[r2SCANh] Ag₁₅AuB₁₆O₃₂ in P1: volume of the unit cell = 927.4 Å³, number of formula units Z = 1
[N12] K₂MnCl₆ (potassium hexachloromanganate(IV)) in Fm3̄m: volume of the unit cell (Z = 4) = 926.8 Å³
[HSEsol] Pb₅S₄Te in C2/m: volume of the unit cell = 541.6 Å³, number of formula units Z = 2, volume per atom = 27.08 Å³
[LDA] monoclinic niobium(IV) telluride in C2/m: volume of the unit cell (18 atoms) = 454.6 Å³
[r2SCAN] TiFeCo₆ in P4/mmm: volume of the unit cell (8 atoms) = 91.12 Å³
[r2SCAN] Tl₃Cu₂Se₃ in P4mm: volume of the unit cell = 196.8 Å³, number of formula units Z = 1, volume per atom = 24.60 Å³
[PBEsol] TiV2AlC2 in P63/mmc: volume of the unit cell (Z = 2) = 133.6 Å³
[r2SCAN+rVV10] ErNbN₂ in P6₃/mmc: volume of the unit cell (Z = 2) = 94.64 Å³
[optB86b-vdW] ZrSnSe4 in Imm2: volume of the unit cell (12 atoms) = 313.6 Å³, volume per atom = 26.13 Å³
[PBE] Zn2InGa3O8 in Cm: volume of the unit cell (28 atoms) = 325.8 Å³
[r2SCAN+D3(BJ)] Sr₂HgMoO₆ in I4/m: volume of the unit cell (20 atoms) = 276.8 Å³, volume per atom = 13.84 Å³
[r2SCAN+rVV10] Ag8Au in I4/mmm: volume of the unit cell (18 atoms) = 305.1 Å³, volume per atom = 16.95 Å³
[PBEsol] Cd3Zn3S5Se in P3m1: volume of the unit cell (Z = 1) = 269.6 Å³
[r2SCAN] CsMn3WSi8O24 in P2: volume of the unit cell (37 atoms) = 516.1 Å³, volume per atom = 13.95 Å³
[HSE06] CdGePAs in Pc: volume of the unit cell (Z = 4) = 381.3 Å³
[PBE] SnGe₇Si₄ in Cm: volume of the unit cell = 565.5 Å³, number of atoms in the cell = 24